Simulation summary

MgNbOsGa [F4̄3m] by r2SCAN => E above hull 10 meV atom⁻¹, E_coh per atom 5.04 eV/atom, crystal density 10.15 g/cc, formation energy with SOC -0.261 eV/atom